| Crystal | Symmetry | Functional | Result |
|---|---|---|---|
| Y2Cu4GeSi3 | P-4m2, #115 | r²SCAN | interband ε2 (0.5 eV) 53; interband ε2 (0.75 eV) 26; interband ε2 (1 eV) 18; interband ε2 (1.25 eV) 17; interband ε2 (1.5 eV) 18; interband ε2 (2 eV) 18 |
| La2Rh2Pd | Immm | r²SCAN | interband ε2 (0.5 eV) 54; interband ε2 (0.75 eV) 50; interband ε2 (1 eV) 33; interband ε2 (1.25 eV) 20; interband ε2 (1.5 eV) 21; interband ε2 (2 eV) 26 |
| B20 TcSi | - | r²SCAN | interband ε2 (0.5 eV) 32; interband ε2 (0.75 eV) 48; interband ε2 (1 eV) 50; interband ε2 (1.25 eV) 16; interband ε2 (1.5 eV) 13; interband ε2 (2 eV) 19 |
| Zn2GaAl5 | Cmcm, #63 | r²SCAN | interband ε2 (3 eV) 11; interband ε2 (5 eV) 2.0 |
| Sc2NiAl4Si2 | I4/mmm, #139 | r²SCAN | interband ε2 (0.5 eV) 19; interband ε2 (0.75 eV) 19; interband ε2 (1 eV) 22; interband ε2 (1.25 eV) 24; interband ε2 (1.5 eV) 22; interband ε2 (2 eV) 18 |
| Pd5SnBi | P4/mmm, #123 | r²SCAN | interband ε2 (0.5 eV) 82; interband ε2 (0.75 eV) 54; interband ε2 (1 eV) 38; interband ε2 (1.25 eV) 31; interband ε2 (1.5 eV) 31; interband ε2 (2 eV) 20 |
| Sr2AuSb2 | C2/m, #12 | r²SCAN+rVV10 | interband ε2 (3 eV) 12; interband ε2 (5 eV) 6.5 |
| Y2Pd6P3 | P-62m, #189 | r²SCAN | interband ε2 (3 eV) 9.5; interband ε2 (5 eV) 5.5 |
| La7C2Bi3 | Cmmm | r²SCAN+rVV10 | interband ε2 (0.5 eV) 49; interband ε2 (0.75 eV) 26; interband ε2 (1 eV) 13; interband ε2 (1.25 eV) 12; interband ε2 (1.5 eV) 10; interband ε2 (2 eV) 12 |
| Nb2Cr3Mn | R-3m | r²SCAN | interband ε2 (3 eV) 23; interband ε2 (5 eV) 12 |
| La2RhAu3Ge4 | P-4m2, #115 | r²SCAN | interband ε2 (0.5 eV) 64; interband ε2 (0.75 eV) 38; interband ε2 (1 eV) 23; interband ε2 (1.25 eV) 19; interband ε2 (1.5 eV) 21; interband ε2 (2 eV) 16 |
| Ti2GaAl3 | Cmmm | r²SCAN | interband ε2 (0.5 eV) 60; interband ε2 (0.75 eV) 47; interband ε2 (1 eV) 34; interband ε2 (1.25 eV) 25; interband ε2 (1.5 eV) 21; interband ε2 (2 eV) 23 |
| BaCu4Si2 | Cmmm, #65 | r²SCAN | interband ε2 (3 eV) 9.1; interband ε2 (5 eV) 6.3 |
| Mg2Ni2Sn | Immm, #71 | r²SCAN | interband ε2 (0.5 eV) 81; interband ε2 (0.75 eV) 19; interband ε2 (1 eV) 15; interband ε2 (1.25 eV) 21; interband ε2 (1.5 eV) 16; interband ε2 (2 eV) 14 |
| Sr2Ag15Zn2 | R-3m, #166 | r²SCAN | interband ε2 (3 eV) 1.9; interband ε2 (5 eV) 3.8 |
| Ag6GeO4(SeO4) | I4_1/amd, #141 | r²SCAN | interband ε2 (3 eV) 2.4; interband ε2 (5 eV) 2.9 |
| SrLa3Mg4 | Pmmm, #47 | r²SCAN | interband ε2 (0.5 eV) 57; interband ε2 (0.75 eV) 38; interband ε2 (1 eV) 33; interband ε2 (1.25 eV) 30; interband ε2 (1.5 eV) 22; interband ε2 (2 eV) 15 |
| Y5GaTe4 | I4/m, #87 | r²SCAN+rVV10 | interband ε2 (3 eV) 5.5; interband ε2 (5 eV) 7.8 |
| LaPd4In8 | I4/mmm, #139 | r²SCAN | interband ε2 (3 eV) 14; interband ε2 (5 eV) 7.6 |
| LaSc2Pt4Al | R-3m, #166 | r²SCAN | interband ε2 (3 eV) 8.6; interband ε2 (5 eV) 9.3 |
| ScPtAg2 | I4/mmm, #139 | r²SCAN | interband ε2 (3 eV) 17; interband ε2 (5 eV) 5.9 |
| PrZn5 | P6/mmm, #191 | r²SCAN | interband ε2 (0.5 eV) 56; interband ε2 (0.75 eV) 29; interband ε2 (1 eV) 30; interband ε2 (1.25 eV) 28; interband ε2 (1.5 eV) 21; interband ε2 (2 eV) 25 |
| BaAu6Zn12 | R-3m | r²SCAN | interband ε2 (3 eV) 11; interband ε2 (5 eV) 3.9 |
| Sc5Rh6Sn | Immm, #71 | r²SCAN | interband ε2 (3 eV) 8.1; interband ε2 (5 eV) 14 |